Calculated properties

DFT (r2SCAN) gives AlAgSeS (#156) a unit cell volume of 79.40 Å³, a number of formula units Z of 1 and a volume per atom of 19.85 Å³.